First-principles data

## silver tin telluride Ag6SnTe4 (Fmm2)
DFT-HSE06 results
theoretical band gap: 0.28 eV